DFT results

tetragonal Ba2HfTe2S2 (I4/mmm), at a temperature of 300 K by r2SCAN+rVV10 -> 100 × F_cubic/F_harmonic at classical thermal displacements 18, percentage of the inverse lifetime of heat-carrying phonons due to four-phonon collisions 11, off-diagonal contribution to lattice thermal conductivity in percent 5
cubic Cs2SrPuO6 (Fm-3m), at a temperature of 300 K by DFT-r2SCAN -> 100 × F_cubic/F_harmonic at classical thermal displacements 16, percentage of the inverse lifetime of heat-carrying phonons due to four-phonon collisions 12, off-diagonal contribution to lattice thermal conductivity in percent 5
LiMnBO3 (P-6), at 300 K by r2SCAN+U -> 100 × F_cubic/F_harmonic at classical thermal displacements 15, percentage of the inverse lifetime of heat-carrying phonons due to four-phonon collisions 13, off-diagonal contribution to lattice thermal conductivity in percent 4
monoclinic AgCdInSe3 (Cm), at a temperature of 300 K by r2SCAN+rVV10 -> 100 × F_cubic/F_harmonic at classical thermal displacements 24, percentage of the inverse lifetime of heat-carrying phonons due to four-phonon collisions 42, off-diagonal contribution to lattice thermal conductivity in percent 13